DFT results

At the HSE06+SOC level, an In0.8125Al0.1875As/In0.25Al0.75As0.25Sb0.75 heterostructure grown on In0.25Al0.75As0.25Sb0.75(001) shows a band offset CBM(In0.25Al0.75As0.25Sb0.75) − CBM(In0.8125Al0.1875As) of 1.14 eV, a band offset VBM(In0.8125Al0.1875As) − VBM(In0.25Al0.75As0.25Sb0.75) of -0.207 eV, a calculated energy gap of In0.8125Al0.1875As of 0.502 eV and a calculated energy gap of In0.25Al0.75As0.25Sb0.75 of 1.44 eV. At the a dielectric-dependent hybrid+SOC level, a Sr0.5Pb0.5Zr0.75Ti0.25O3/BaZr0.25Hf0.75O3 heterostructure grown on BaZr0.25Hf0.75O3(001) (remark: this method failed a lab check: barrier for electrons) shows a band offset CBM(BaZr0.25Hf0.75O3) − CBM(Sr0.5Pb0.5Zr0.75Ti0.25O3) of 1.008 eV. At the HSE06+SOC level, GaP/Al0.8125Ga0.1875As0.25P0.75 on GaP(001) shows a band offset CBM(Al0.8125Ga0.1875As0.25P0.75) − CBM(GaP) of -0.488 eV, a band offset VBM(GaP) − VBM(Al0.8125Ga0.1875As0.25P0.75) of 0.252 eV, a calculated energy gap of GaP of 2.218 eV and a calculated energy gap of Al0.8125Ga0.1875As0.25P0.75 of 1.982 eV. According to HSE06+SOC, an Al0.375Ga0.625N/Al0.625Ga0.375N heterostructure grown on AlN(10−10) has a band offset CBM(Al0.625Ga0.375N) − CBM(Al0.375Ga0.625N) of 0.300 eV, a calculated energy gap of Al0.375Ga0.625N of 4.19 eV and a calculated energy gap of Al0.625Ga0.375N of 4.71 eV. According to HSE06+SOC, a ZnS0.0625Te0.9375/CdS0.6875Te0.3125 heterostructure grown on ZnTe(001) has a band offset CBM(CdS0.6875Te0.3125) − CBM(ZnS0.0625Te0.9375) of -1.092 eV, a band offset VBM(ZnS0.0625Te0.9375) − VBM(CdS0.6875Te0.3125) of 0.508 eV, a calculated energy gap of ZnS0.0625Te0.9375 of 1.888 eV and a calculated energy gap of CdS0.6875Te0.3125 of 1.304 eV. At the HSE06+SOC level, an Al0.75Ga0.25As0.875P0.125/GaAs heterostructure grown on GaAs(110) shows a band offset CBM(GaAs) − CBM(Al0.75Ga0.25As0.875P0.125) of -0.193 eV, a band offset VBM(Al0.75Ga0.25As0.875P0.125) − VBM(GaAs) of -0.479 eV, a calculated energy gap of Al0.75Ga0.25As0.875P0.125 of 1.976 eV and a calculated energy gap of GaAs of 1.304 eV. According to a dielectric-dependent hybrid+SOC, SrHf0.5Sn0.5O3/K0.5Ag0.5NbO3 on K0.5Ag0.5NbO3(001) (remark: this method failed a lab check: barrier for electrons) has a band offset CBM(K0.5Ag0.5NbO3) − CBM(SrHf0.5Sn0.5O3) of -3.273 eV. According to HSE06+SOC, Ge/Si0.375Ge0.625 on Ge(001) has a band offset CBM(Si0.375Ge0.625) − CBM(Ge) of -0.217 eV, a band offset VBM(Ge) − VBM(Si0.375Ge0.625) of 0.220 eV, a calculated energy gap of Ge of 0.716 eV and a calculated energy gap of Si0.375Ge0.625 of 0.719 eV.